AuAg9InBi (space group Amm2, orthorhombic) / DFT (PBEsol) / unit-cell volume: 432.6 Å³ / number of formula units Z: 2
antimony tritelluride (space group C2/m, monoclinic) / r2SCAN+D3(BJ) / unit cell volume: 333.0 Å³ / number of atoms in the cell: 10
GaAlAsP (space group R3m, rhombohedral) / r2SCAN meta-GGA / cell volume (hexagonal axes): 259.1 Å³ / number of formula units Z: 3
ZrNb2Si3Ge3 (space group C2) / DFT (PBEsol) / unit cell volume: 282.1 Å³ / number of formula units Z: 2
tetragonal strontium tin oxide (space group I4/mcm, tetragonal) / rigid-ion Morse (force field) / unit cell volume: 267.6 Å³ / number of formula units Z: 4 / volume per atom: 13.38 Å³
V2W3C5 (space group P-6m2, hexagonal) / r2SCAN meta-GGA / cell volume: 98.00 Å³ / number of formula units Z: 1
W5Ta3Mo (space group Imm2, orthorhombic) / MACE-MPA-0 (machine-learned potential) / cell volume: 300.2 Å³ / number of atoms in the cell: 18
Y2Co6Al3B (space group P-6m2, hexagonal) / r2SCAN meta-GGA / volume of the unit cell: 165.1 Å³ / number of formula units Z: 1
AgBaYTe3 (space group Cmcm, orthorhombic) / r2SCAN meta-GGA / cell volume V: 787.2 Å³ / number of formula units Z: 4
Zn2SnSe2S2 (space group C2, monoclinic) / PET-OMat-S (machine-learned potential) / volume of the conventional unit cell: 351.0 Å³ / number of atoms in the cell: 14 / volume per atom: 25.07 Å³
Hg2SSe (space group R3m, rhombohedral) / Stillinger-Weber (force field) / volume of the conventional unit cell (hexagonal axes): 318.7 Å³ / number of formula units Z: 3
Zr2PdPt5 (space group Pbam, orthorhombic) / r2SCAN meta-GGA / unit cell volume (Z = 2): 259.4 Å³ / volume per atom: 16.21 Å³
Ni5AuSn2 (space group Amm2) / DFT (PBEsol) / conventional cell volume: 214.7 Å³ / number of atoms in the cell: 16
Sr3Pb3N2Bi2 (space group P-3m1) / PET-OMat-S (machine-learned potential) / unit cell volume (20 atoms): 575.3 Å³
Sr3HfTiMnO9 (space group P3m1, trigonal) / DFT (PBEsol) / volume of the unit cell (15 atoms): 180.3 Å³
AgSe2 (space group Pa-3) / r2SCAN meta-GGA / unit-cell volume: 277.0 Å³ / number of atoms in the cell: 12
Ta2O5 (space group Cmmm) / DFT (PBEsol) / cell volume (14 atoms): 193.5 Å³
BeZn2Te3 (space group P3m1, trigonal) / DFT (PBEsol) / cell volume: 156.0 Å³ / number of formula units Z: 1 / volume per atom: 26.00 Å³
Sc3MgAl (space group Cmcm) / r2SCAN+rVV10 / cell volume V (20 atoms): 434.4 Å³
Ba2LiAuAs2 (space group P-6m2) / HISS+SOC / unit cell volume: 161.9 Å³ / number of formula units Z: 1 / volume per atom: 26.98 Å³
distrontium germanide (space group Fm-3m, cubic) / HSE06 hybrid DFT / unit cell volume: 450.4 Å³ / number of formula units Z: 4 / volume per atom: 37.53 Å³
YGaAlN3 (space group Cm, monoclinic) / SevenNet-0 (machine-learned potential) / unit cell volume (Z = 4): 314.0 Å³
RhZnCu4 (space group F-43m, cubic) / optB86b-vdW / unit cell volume: 302.4 Å³ / number of atoms in the cell: 24
KHBr2 (space group I4/mcm, tetragonal) / HSE12s / cell volume V (Z = 4): 456.1 Å³